the Ta-Fe-Cu compound TaFe4Cu (#216) was studied in DFT-r2SCAN, where its reflectance at 450 nm equals 51 %, its reflectance at 550 nm equals 62 %, its reflectance at 633 nm equals 58 % and its reflectance at 650 nm equals 58 %.
Ca2Rh5GaGe2 (P4/mbm) was studied in DFT-r2SCAN, where its reflectance at 450 nm equals 43 %, its reflectance at 550 nm equals 53 %, its reflectance at 633 nm equals 55 % and its reflectance at 650 nm equals 54 %.
the Pd-Pt-Cu compound Pd2PtCu5 (#139) was studied in DFT-r2SCAN, where its reflectance at 450 nm equals 57 %, its reflectance at 550 nm equals 65 %, its reflectance at 633 nm equals 68 % and its reflectance at 650 nm equals 68 %.
Within DFT-r2SCAN, Ba2CaAl2Ge2 (barium calcium aluminum germanide) (#71) is found to have a reflectance at 450 nm of 45 %, a reflectance at 550 nm of 44 %, a reflectance at 633 nm of 46 % and a reflectance at 650 nm of 45 %.
Within DFT-r2SCAN, CsPtUO6 (Imma) is found to have a reflectance at 450 nm of 26 %, a reflectance at 550 nm of 21 %, a reflectance at 633 nm of 18 % and a reflectance at 650 nm of 17 %.
Within DFT-r2SCAN, BiSc4Sb2Se (#10) is found to have a reflectance at 450 nm of 41 %, a reflectance at 550 nm of 40 %, a reflectance at 633 nm of 40 % and a reflectance at 650 nm of 40 %.
epsilon-Cu15Si4 was studied in DFT-r2SCAN, where its reflectance at 450 nm equals 54 %, its reflectance at 550 nm equals 55 %, its reflectance at 633 nm equals 56 % and its reflectance at 650 nm equals 57 %.
the Zr-Fe-Sn compound Zr2Fe3Sn (#194) was studied in DFT-r2SCAN, where its reflectance at 450 nm equals 51 %, its reflectance at 550 nm equals 53 %, its reflectance at 633 nm equals 58 % and its reflectance at 650 nm equals 59 %.
Within DFT-r2SCAN, Rh5B4 (P63/mmc) is found to have a reflectance at 450 nm of 44 %, a reflectance at 550 nm of 44 %, a reflectance at 633 nm of 50 % and a reflectance at 650 nm of 50 %.
Within DFT-r2SCAN, the V-Cr-Mn compound V3Cr2Mn (#123) is found to have a reflectance at 450 nm of 57 %, a reflectance at 550 nm of 52 %, a reflectance at 633 nm of 51 % and a reflectance at 650 nm of 50 %.
the La-Pt-Ag-Sn compound La2Pt3AgSn4 (#115) was studied in DFT-r2SCAN, where its reflectance at 450 nm equals 39 %, its reflectance at 550 nm equals 50 %, its reflectance at 633 nm equals 49 % and its reflectance at 650 nm equals 48 %.
Within DFT-r2SCAN, the Sr-Mg-Ag compound SrMgAg (#189) is found to have a reflectance at 450 nm of 65 %, a reflectance at 550 nm of 70 %, a reflectance at 633 nm of 74 % and a reflectance at 650 nm of 75 %.
Sc3In3TiS8 (scandium indium titanium sulfide) (#166) was studied in DFT-r2SCAN, where its reflectance at 450 nm equals 33 %, its reflectance at 550 nm equals 29 %, its reflectance at 633 nm equals 33 % and its reflectance at 650 nm equals 33 %.
Within DFT-r2SCAN, scandium(II) oxide (ScO) (#59) is found to have a reflectance at 450 nm of 15 %, a reflectance at 550 nm of 20 %, a reflectance at 633 nm of 33 % and a reflectance at 650 nm of 36 %.
ordered Zr2In0.5Al0.5 (#12) was studied in DFT-r2SCAN, where its reflectance at 450 nm equals 54 %, its reflectance at 550 nm equals 52 %, its reflectance at 633 nm equals 53 % and its reflectance at 650 nm equals 53 %.
Eu3BeO5 (europium beryllium oxide) (#62) was studied in DFT-r2SCAN, where its reflectance at 450 nm equals 14 %, its reflectance at 550 nm equals 14 %, its reflectance at 633 nm equals 14 % and its reflectance at 650 nm equals 13 %.
Within DFT-r2SCAN, Sc2Ni6C (scandium nickel carbide) (#123) is found to have a reflectance at 450 nm of 46 %, a reflectance at 550 nm of 54 %, a reflectance at 633 nm of 59 % and a reflectance at 650 nm of 60 %.
Within DFT-r2SCAN, the Mg-Pd-Al compound MgPd12Al3 (#123) is found to have a reflectance at 450 nm of 61 %, a reflectance at 550 nm of 64 %, a reflectance at 633 nm of 61 % and a reflectance at 650 nm of 60 %.
Within DFT-r2SCAN, Ca2NiCu3 (P63/mmc) is found to have a reflectance at 450 nm of 54 %, a reflectance at 550 nm of 61 %, a reflectance at 633 nm of 64 % and a reflectance at 650 nm of 64 %.
Within r²SCAN+rVV10, BaIrBi2 (Cmcm) is found to have a reflectance at 450 nm of 42 %, a reflectance at 550 nm of 47 %, a reflectance at 633 nm of 46 % and a reflectance at 650 nm of 45 %.
Within DFT-r2SCAN, the Mg-Rh-Ga compound Mg3Rh2Ga3 (#63) is found to have a reflectance at 450 nm of 52 %, a reflectance at 550 nm of 51 %, a reflectance at 633 nm of 55 % and a reflectance at 650 nm of 56 %.
Within DFT-r2SCAN, the Sc-Pd-Pt compound ScPd3Pt (#12) is found to have a reflectance at 450 nm of 55 %, a reflectance at 550 nm of 55 %, a reflectance at 633 nm of 56 % and a reflectance at 650 nm of 56 %.
the Nd-Rh-Sn compound NdRhSn (#189) was studied in DFT-r2SCAN, where its reflectance at 450 nm equals 47 %, its reflectance at 550 nm equals 53 %, its reflectance at 633 nm equals 47 % and its reflectance at 650 nm equals 46 %.
BaNiRuAs2 (barium nickel ruthenium arsenide) (#119) was studied in DFT-r2SCAN, where its reflectance at 450 nm equals 36 %, its reflectance at 550 nm equals 36 %, its reflectance at 633 nm equals 44 % and its reflectance at 650 nm equals 45 %.